Formula & Space group & Functional & Result \\
\hline
KO$_3$I & P2$_1$/m & MACE-MPA-0 (machine-learned potential) & volume of the unit cell 210.5 Å³; number of atoms in the cell 10 \\
La$_3$AgAu & Cmcm & MACE-MPA-0 (machine-learned potential) & unit-cell volume 585.5 Å³; number of atoms in the cell 20 \\
AlAuPt$_{10}$AsP & #25 & PET-MAD-S 1.6 (machine-learned potential) & unit-cell volume (14 atoms) 219.2 Å³ \\
KLi$_3$U$_4$S$_{12}$ & Im$\bar{3}$ & r2SCAN & volume of the conventional unit cell (40 atoms) 953.2 Å³; volume per atom 23.83 Å³ \\
β-Si$_3$N$_4$ & P6$_3$/m & N12-SX & cell volume V 143.5 Å³; number of formula units Z 2 \\
Sr2Pa(SH)S4 & Cmc21 & r2SCAN & volume of the conventional unit cell (Z = 4) 854.3 Å³ \\
Al$_3$InP$_2$As$_2$ & Pmm2 & LDA & unit-cell volume 178.2 Å³; number of formula units Z 1; volume per atom 22.28 Å³ \\
Re$_2$FeB$_6$ & P6$_3$/mmc & r2SCAN & cell volume V 155.2 Å³; number of formula units Z 2 \\
Fe$_2$Hf$_3$Ta$_2$O$_{13}$ & Cm & PBE & unit cell volume 544.8 Å³; number of atoms in the cell 40 \\
HgZn7Te8 & P3m1 & PET-MAD-S 1.6 (machine-learned potential) & conventional cell volume (16 atoms) 469.4 Å³ \\
LaMnSi$_2$ & Cmcm & PBE & conventional cell volume 297.1 Å³; number of atoms in the cell 16 \\
LaRu$_2$Ge$_2$ & I4/mmm & r2SCAN & unit cell volume 188.2 Å³; number of atoms in the cell 10 \\
Ag$_2$GaBO$_4$ & I$\bar{4}$ & r2SCAN & volume of the unit cell 179.8 Å³; number of atoms in the cell 16 \\
Ni2Cu4Al9 & P-3m1 & MS-PBEl & unit-cell volume (Z = 1) 214.7 Å³ \\
CdAs$_2$O$_6$ & P$\bar{3}$1m & PET-OMat-S (machine-learned potential) & cell volume (9 atoms) 104.7 Å³; volume per atom 11.64 Å³ \\
Sr2SnO4 & Pbam & r2SCAN+rVV10 & unit cell volume (Z = 2) 205.1 Å³ \\
MgZn$_3$S$_4$ & Pmm2 & LAK & cell volume 167.3 Å³; number of formula units Z 1 \\
ZrTaWN$_3$ & P3m1 & PET-OMAD-S (machine-learned potential) & unit cell volume 64.17 Å³; number of formula units Z 1; volume per atom 10.70 Å³ \\
TiTa$_2$B$_4$ & Immm & r2SCAN & cell volume V 141.3 Å³; number of formula units Z 2 \\
Al$_{6}$Ga$_{4}$TiHf & I$\bar{4}$2m, no. 121 & r2SCAN+D3(BJ)-ATM & unit cell volume 407.6 Å³; number of formula units Z 2 \\
C$_{14}$H$_{14}$ClN$_3$O$_2$ & P2$_1$ & r2SCAN+rVV10 & conventional cell volume (Z = 2) 650.8 Å³ \\
Hf$_2$CO$_2$ & Pmn2$_1$ & r2SCAN+rVV10 & unit cell volume (Z = 16) 986.4 Å³; volume per atom 12.33 Å³ \\
BaAuGaSe$_3$ & P4cc & r2SCAN+rVV10 & unit cell volume 1278 Å³; number of formula units Z 8 \\
BaLaFeO4 & I4mm & r2SCAN+U & unit cell volume (14 atoms) 202.4 Å³ \\